Computed values

Task: estimate the r2SCAN meta-GGA result for CrLaAs2 (R-3m, #166).
Answer: DOS at the Fermi level 0.049 per eV per atom

Task: estimate the r2SCAN meta-GGA result for Sn3AlCa4 (Pmm2, #25).
Answer: formation energy per atom -0.66 eV/atom